Simulation summary

r2SCAN predicts that orthorhombic Ca$_{2}$HfH$_{8}$ (Imm2, #44) has a calcium electric field gradient (V$_{zz}$) of -2.01 ×10²¹ V/m², a calcium electric field gradient (EFG) asymmetry parameter of 0.59, an absolute value of the nuclear quadrupole coupling constant of calcium of 1.98 MHz, a highest NQR transition frequency for Ca of 0.409 MHz, a hafnium electric field gradient (V$_{zz}$) of 28.9 ×10²¹ V/m² and a hafnium electric field gradient (EFG) asymmetry parameter of 0.18.
r2SCAN gives monoclinic Mg$_{2}$FeGe$_{2}$ (C2/m, #12) an iron electric field gradient (V$_{zz}$) of -3.13 ×10²¹ V/m² and an iron electric field gradient (EFG) asymmetry parameter of 0.68.
r2SCAN gives orthorhombic La$_{2}$PdAu$_{3}$ (Pmm2, #25) a palladium electric field gradient (V$_{zz}$) of 11.1 ×10²¹ V/m², a palladium electric field gradient (EFG) asymmetry parameter of 0.97, an absolute value of the nuclear quadrupole coupling constant of palladium of 177 MHz and a highest NQR transition frequency for Pd of 47.1 MHz.
r2SCAN gives tetragonal Ac$_{2}$RuO$_{5}$ (I4/m, #87) an actinium electric field gradient (V$_{zz}$) of 11.6 ×10²¹ V/m², an actinium electric field gradient (EFG) asymmetry parameter of 0.98, a ruthenium electric field gradient (V$_{zz}$) of 29.1 ×10²¹ V/m², a ruthenium electric field gradient (EFG) asymmetry parameter of 0.00, an absolute value of the nuclear quadrupole coupling constant of ruthenium of 324 MHz and a highest NQR transition frequency for Ru of 97.2 MHz.
r2SCAN gives RbLiPbF6 (P-31c) a rubidium electric field gradient (V$_{zz}$) of -3.95 ×10²¹ V/m², a rubidium electric field gradient (EFG) asymmetry parameter of 0.00, an absolute value of the nuclear quadrupole coupling constant of rubidium of 12.8 MHz, a highest NQR transition frequency for Rb of 6.38 MHz, a lithium electric field gradient (V$_{zz}$) of -0.048 ×10²¹ V/m² and a lithium electric field gradient (EFG) asymmetry parameter of 0.00.
r2SCAN predicts that tetragonal Mg$_{5}$PdSn (P4/mmm, #123) has a palladium electric field gradient (V$_{zz}$) of -4.45 ×10²¹ V/m², a palladium electric field gradient (EFG) asymmetry parameter of 0.00, an absolute value of the nuclear quadrupole coupling constant of palladium of 71.1 MHz, a highest NQR transition frequency for Pd of 21.3 MHz, a tin electric field gradient (V$_{zz}$) of 12.4 ×10²¹ V/m² and a tin electric field gradient (EFG) asymmetry parameter of 0.00.
r2SCAN predicts that monoclinic CaFe$_{5}$As$_{3}$ (P2$_{1}$/m, #11) has a calcium electric field gradient (V$_{zz}$) of 0.62 ×10²¹ V/m², a calcium electric field gradient (EFG) asymmetry parameter of 0.90, an absolute value of the nuclear quadrupole coupling constant of calcium of 0.607 MHz and a highest NQR transition frequency for Ca of 0.119 MHz.
r2SCAN gives orthorhombic ZrTa$_{2}$N$_{4}$ (Cmcm, #63) a zirconium electric field gradient (V$_{zz}$) of -15.8 ×10²¹ V/m², a zirconium electric field gradient (EFG) asymmetry parameter of 0.94, an absolute value of the nuclear quadrupole coupling constant of zirconium of 67.4 MHz, a highest NQR transition frequency for Zr of 18.0 MHz, a tantalum electric field gradient (V$_{zz}$) of -1.91 ×10²¹ V/m² and a tantalum electric field gradient (EFG) asymmetry parameter of 0.22.
r2SCAN predicts that tetragonal Rh$_{2}$In$_{2}$Ga (P4/mbm, #127) has a rhodium electric field gradient (V$_{zz}$) of 3.98 ×10²¹ V/m², a rhodium electric field gradient (EFG) asymmetry parameter of 0.07, an indium electric field gradient (V$_{zz}$) of 12.9 ×10²¹ V/m², an indium electric field gradient (EFG) asymmetry parameter of 0.94, an absolute value of the nuclear quadrupole coupling constant of indium of 240 MHz and a highest NQR transition frequency for In of 37.0 MHz.
r2SCAN predicts that tetragonal Ba$_{2}$ScPt$_{4}$Ga$_{3}$ (P-4m2, #115) has a barium electric field gradient (V$_{zz}$) of -3.20 ×10²¹ V/m², a barium electric field gradient (EFG) asymmetry parameter of 0.11, an absolute value of the nuclear quadrupole coupling constant of barium of 18.2 MHz, a highest NQR transition frequency for Ba of 9.14 MHz, a scandium electric field gradient (V$_{zz}$) of 2.50 ×10²¹ V/m² and a scandium electric field gradient (EFG) asymmetry parameter of 0.00.
r2SCAN predicts that monoclinic SrPbCdO$_{2}$Br$_{2}$ (Cm, #8) has a strontium electric field gradient (V$_{zz}$) of 6.80 ×10²¹ V/m², a strontium electric field gradient (EFG) asymmetry parameter of 0.33, an absolute value of the nuclear quadrupole coupling constant of strontium of 50.1 MHz, a highest NQR transition frequency for Sr of 8.28 MHz, a lead electric field gradient (V$_{zz}$) of 30.1 ×10²¹ V/m² and a lead electric field gradient (EFG) asymmetry parameter of 0.98.
r2SCAN predicts that monoclinic Sc$_{6}$BSe$_{5}$ (C2/m, #12) has a boron electric field gradient (V$_{zz}$) of -0.03 ×10²¹ V/m².
r2SCAN+U predicts that monoclinic BaCaTiF$_{7}$ (P2$_{1}$/c, #14) has a barium electric field gradient (V$_{zz}$) of 7.01 ×10²¹ V/m², a barium electric field gradient (EFG) asymmetry parameter of 0.88, an absolute value of the nuclear quadrupole coupling constant of barium of 40.0 MHz, a highest NQR transition frequency for Ba of 22.4 MHz, a calcium electric field gradient (V$_{zz}$) of 2.00 ×10²¹ V/m² and a calcium electric field gradient (EFG) asymmetry parameter of 0.47.
r2SCAN gives cubic AgCu$_{3}$V$_{4}$O$_{12}$ (Im-3, #204) a silver electric field gradient (V$_{zz}$) of 0.00 ×10²¹ V/m², a copper electric field gradient (V$_{zz}$) of -6.35 ×10²¹ V/m², a copper electric field gradient (EFG) asymmetry parameter of 0.14, an absolute value of the nuclear quadrupole coupling constant of copper of 33.8 MHz, a highest NQR transition frequency for Cu of 16.9 MHz and a vanadium electric field gradient (V$_{zz}$) of 2.01 ×10²¹ V/m².
r2SCAN predicts that tetragonal ScPd$_{2}$Sb (I4/mmm, #139) has a scandium electric field gradient (V$_{zz}$) of 0.97 ×10²¹ V/m², a scandium electric field gradient (EFG) asymmetry parameter of 0.00, an absolute value of the nuclear quadrupole coupling constant of scandium of 5.18 MHz, a highest NQR transition frequency for Sc of 1.11 MHz, a palladium electric field gradient (V$_{zz}$) of 2.16 ×10²¹ V/m² and a palladium electric field gradient (EFG) asymmetry parameter of 0.00.
r2SCAN+U gives CoO6ReSr2 (P21/c, monoclinic) a strontium electric field gradient (V$_{zz}$) of -3.23 ×10²¹ V/m², a strontium electric field gradient (EFG) asymmetry parameter of 0.81, an absolute value of the nuclear quadrupole coupling constant of strontium of 23.8 MHz, a highest NQR transition frequency for Sr of 3.75 MHz, a cobalt electric field gradient (V$_{zz}$) of 9.73 ×10²¹ V/m² and a cobalt electric field gradient (EFG) asymmetry parameter of 0.56.